{"compound": "orthorhombic Ca3Fe2Ge7", "space_group": "Cmmm, No. 65", "method": "r²SCAN", "minimum iron–germanium bond distance d_min [Å]": 2.33, "minimum calcium–germanium bond distance d_min [Å]": 3.02}
{"compound": "Fm-3m Ag(111) on Cmce P(010)", "method": "r²SCAN+rVV10", "remark": "this method failed a lab check: work of separation", "separation work [J/m^2]": 0.897}
{"compound": "tetragonal La2YGe", "space_group": "P4/mmm, No. 123", "method": "r²SCAN", "electronic density of states near the Fermi level (within about 0.2 eV) [states/eV per atom]": 1.119, "average electron speed at the Fermi level [10⁵ m/s]": 3.567, "ħω_p (directional average) [eV]": 3.997, "in-plane Drude plasma frequency [eV]": 4.001, "Drude plasma energy ħω_p along the c axis [eV]": 3.988, "bulk resistivity × MFP, directional mean [10⁻¹⁶ Ω m²]": 13.72}
{"compound": "trigonal Cs2LiInF6", "space_group": "P-3m1, No. 164", "system": "strained +1.5% in shear between [11-20] and [0001]", "method": "GGA-PBEsol", "wavenumber of the lowest-lying optical phonon at the Brillouin zone centre (negative if imaginary) [cm-1]": 39.59}
{"compound": "trigonal EuMg2As2", "space_group": "P-3m1, No. 164", "system": "(10-12)-oriented surface", "method": "r²SCAN", "E_surf [J/m^2]": 0.80}
{"compound": "hexagonal Y2MgRu3", "space_group": "P63/mmc, No. 194", "method": "r²SCAN", "volume magnetization μ_0M [T]": 0.21, "electron spin polarisation at ε_F [%]": 11}
{"compound": "monoclinic silver metaborate", "space_group": "C2/c, No. 15", "method": "r²SCAN+D3(BJ)", "average volume per atom [A^3/atom]": 12.0}
{"compound": "tetragonal MgZrZn", "space_group": "P4/nmm, No. 129", "system": "(001) biaxial strain, ε = +2.4%", "method": "DFT-LDA", "remark": "doubtful", "strain energy [meV per atom]": 6.504}
{"compound": "orthorhombic NbTcP", "space_group": "Pnma, No. 62", "method": "r²SCAN", "minimum technetium–phosphorus bond distance d_min [Å]": 2.38, "minimum niobium–phosphorus bond distance d_min [Å]": 2.69}
{"compound": "hexagonal Ti6InGa", "space_group": "P-6m2, No. 187", "system": "(10-10)-oriented surface", "method": "r²SCAN", "E_surf [J/m^2]": 1.77}
{"compound": "tetragonal VRh4Pt4", "space_group": "I4/mmm, No. 139", "method": "r²SCAN", "magnetic moment [μ_B/atom]": 0.00}
{"compound": "orthorhombic LaNi2Al2", "space_group": "Fddd, No. 70", "method": "r²SCAN", "plasma energy [eV]": 3.21, "rms electron group velocity at E_F [×10⁵ m/s]": 3.38, "product of resistivity and mean free path [×10⁻¹⁶ Ω m²]": 17.3, "lowest plasma frequency ω_p [eV]": 2.90, "maximum plasma frequency [eV]": 3.65, "best-axis ρλ [×10⁻¹⁶ Ω m²]": 13.9}
{"compound": "rhombohedral sodium indate", "space_group": "R-3m, No. 166", "system": "structure relaxed at the r²SCAN level", "method": "HSE06 with spin-orbit coupling", "calculated minimum direct band gap [eV]": 3.67, "expt.": "band gap 3.9 eV (powder)"}
{"compound": "monoclinic chromous phosphate", "space_group": "P21/c, No. 14", "method": "r²SCAN+U", "elastic modulus c44 [GPa]": 33.5, "elastic modulus c55 [GPa]": 29.2, "elastic modulus c66 [GPa]": 60.9, "elastic modulus c15 [GPa]": 1.0, "elastic modulus c25 [GPa]": -1.1, "elastic modulus c35 [GPa]": 11.8}
{"compound": "monoclinic TiMoC", "space_group": "Cm, No. 8", "method": "HSE", "calculated band-gap energy [eV]": 0.00}
{"compound": "monoclinic LaMoO4", "space_group": "C2/c, No. 15", "system": "temperature: 600 K", "method": "r²SCAN+U", "ω at 50% κ_ph accumulation [cm-1]": 67, "ω at 90% κ_ph accumulation [cm-1]": 443}
{"compound": "hexagonal ZnO(11-20)/orthorhombic CaTiO3(010) heterojunction", "method": "r²SCAN+rVV10 with HSE06 band edges", "VBO (ZnO relative to CaTiO3) [eV]": 0.469, "CBO (ZnO relative to CaTiO3) [eV]": -0.936}
{"compound": "rhombohedral Ga2Sn3", "space_group": "R-3c, No. 167", "method": "r²SCAN", "shortest Ga–Ga bond length [Å]": 2.76, "minimum gallium–tin bond distance d_min [Å]": 2.83}
{"compound": "hexagonal Zr4GaSnC2", "space_group": "P-6m2, No. 187", "method": "r²SCAN", "density of states at the Fermi level with spin-orbit coupling [per eV per atom]": 0.27}
{"compound": "tetragonal SrLaRu2Si2", "space_group": "P4mm, No. 99", "method": "r²SCAN", "reflectance trough wavelength [nm]": 440, "R_min at the reflectivity dip [%]": 35}
{"compound": "Rb2Ba2AsSb", "space_group": "P4mm", "method": "PET-MAD-S 1.6 (machine-learned potential)", "wavenumber of the lowest-lying optical phonon at the Brillouin zone centre (negative if imaginary) [cm-1]": 16.55}
{"compound": "orthorhombic TaW", "space_group": "Cmmm, No. 65", "method": "r²SCAN", "density [g cm⁻³]": 18.05, "formation energy with respect to competing phases [meV per atom]": 46, "cohesive energy [eV/atom]": 8.02, "total density of states (TDOS) at E_F [per eV per atom]": 0.76}
{"compound": "rhombohedral KPmSe2", "space_group": "R-3m, No. 166", "method": "r²SCAN+rVV10 shifted to the HSE06 gap", "remark": "4f levels left out", "absorption threshold for vertical transitions at α = 1 μm⁻¹ [eV]": 3.32, "calculated optical absorption onset relative to E_g [eV]": 0.69, "absorption threshold for vertical transitions at α = 10 μm⁻¹ [eV]": 3.43, "absorption coefficient at 589 nm from direct transitions [per μm]": 0.00, "ideal PCE at 0.5 μm absorber thickness (direct transitions only) [%]": 1.6}
{"compound": "orthorhombic SrSbF5", "space_group": "Pbcm, No. 57", "method": "r²SCAN", "electron DOS mass m_de [m0]": 0.75, "conduction-band effective DOS at 300 K [cm^-3]": 1.6e+19, "energy offset of the second conduction band from the first [eV]": 0.05, "effective mass of a hole (m*_h) [m0]": 3.7, "valence band DOS mass [m0]": 3.8, "N_V (300 K) [cm^-3]": 1.9e+20}
{"compound": "tetragonal MnFe2Rh3", "space_group": "P4/mmm, No. 123", "method": "r²SCAN", "Im ε_inter at ħω = 0.5 eV": 7.2, "Im ε_inter at ħω = 0.75 eV": 12, "Im ε_inter at ħω = 1 eV": 24, "Im ε_inter at ħω = 1.25 eV": 26, "Im ε_inter at ħω = 1.5 eV": 27, "Im ε_inter at ħω = 2 eV": 34}
{"compound": "C14H21N3OS", "space_group": "P-1", "method": "r²SCAN+rVV10", "electron effective mass m* along a direction tilted 13° from the reciprocal axis a* [m0]": 2.0, "electron effective mass at 11° from the b axis [m0]": 6.9}
{"compound": "orthorhombic scandium monosilicide", "space_group": "Pnma, No. 62", "method": "WC", "electronic density of states near the Fermi level (within about 0.2 eV) [states/eV per atom]": 0.514}
{"compound": "tetragonal Sr2Ca2As2O", "space_group": "I4/mmm, No. 139", "system": "temperature: 300 K", "method": "r²SCAN+rVV10", "median free path ℓ of the phonons that carry heat [nm]": 28, "median group velocity of heat-carrying phonons [km/s]": 2.8, "median lifetime of heat-carrying phonons [ps]": 9.8}
{"compound": "tetragonal IrPdZn5", "space_group": "P4/mmm, No. 123", "method": "r²SCAN", "Im ε_inter at ħω = 3 eV": 9.5, "Im ε_inter at ħω = 5 eV": 6.4}
{"compound": "orthorhombic La4RuIr", "space_group": "Cmmm, No. 65", "method": "r²SCAN", "reflectance trough wavelength [nm]": 430, "R_min at the reflectivity dip [%]": 46}
{"compound": "trigonal Ac6CdSi2S14", "space_group": "P3, No. 143", "method": "r²SCAN+rVV10", "average volume per atom [A^3/atom]": 25.3}
{"compound": "orthorhombic NiRhIr", "space_group": "Imm2, No. 44", "method": "r²SCAN", "remark": "metallic, and in good metals electrons carry most of the heat", "Pugh's ratio B/G": 2.04, "longitudinal acoustic velocity [km/s]": 5.68, "S-wave velocity V_S [km/s]": 3.09, "v_m [km/s]": 3.45, "T_Debye [K]": 438, "glass limit of κ_lat [W m-1 K-1]": 1.2}